Calculated properties

When NaLi2YAs2 (space group P-3m1) is calculated with vdW-DF-C09, the unit-cell volume (6 atoms) is 112.2 Å³ and the volume per atom is 18.70 Å³.
When Sr4O3 (space group P4/nmm) is calculated with r²SCAN, the unit cell volume is 906.8 Å³ and the number of atoms in the cell is 42.
When LaY3Pd2 (space group Pmc21) is calculated with r²SCAN, the unit cell volume (12 atoms) is 317.8 Å³.
When RbNbMo2Te3 (space group P21/m) is calculated with PBE, the unit cell volume is 421.7 Å³ and the number of formula units Z is 2.
When Sc3Pd2Mg3Si (space group P-62m) is calculated with HSE06, the cell volume V (9 atoms) is 173.6 Å³.
We ran PET-OMat-S (machine-learned potential) on CsIrSe2 (space group R3m) and found that its unit cell volume (hexagonal axes) is 314.6 Å³ and its number of formula units Z is 3.
We ran r²SCAN on MnCoFe2Pt4Pd2Ni2 (space group Pm) and found that its unit cell volume (12 atoms) is 164.7 Å³.
When orthorhombic gadolinium scandium oxide is calculated with r²SCAN, the unit cell volume is 250.0 Å³, the number of formula units Z is 4 and the volume per atom is 12.50 Å³.
When B2 NiGa is calculated with PBEsol, the volume of the unit cell is 23.72 Å³ and the number of atoms in the cell is 2.
When Pt6GaSb (space group Fm-3m) is calculated with r²SCAN+SOC, the unit-cell volume is 503.8 Å³ and the number of atoms in the cell is 32.
We ran PBEsol on Pd10CdIn (space group C2/m) (remark: doubtful: it relaxed to a cell whose proportions differ from the given one's by over 8%) and found that its conventional cell volume (Z = 2) is 364.3 Å³.
We ran MS0 on Cs2ScCl5 (space group P4/mmm) and found that its unit cell volume is 291.8 Å³, its number of formula units Z is 1 and its volume per atom is 36.48 Å³.
We ran r²SCAN on TiMoBe4 (space group F-43m) and found that its unit cell volume is 254.9 Å³, its number of atoms in the cell is 24 and its volume per atom is 10.62 Å³.
When ScNbAs (space group Fmmm) is calculated with SevenNet-l3i5 (machine-learned potential), the cell volume is 455.4 Å³ and the number of atoms in the cell is 24.
When KVF6 (potassium hexafluorovanadate(V)) (space group Fm-3m) is calculated with r²SCAN+U, the conventional cell volume (Z = 4) is 693.8 Å³ and the volume per atom is 21.68 Å³.
We ran PBEsol on LaRhGe3 (space group I4mm) and found that its cell volume V is 193.9 Å³, its number of formula units Z is 2 and its volume per atom is 19.39 Å³.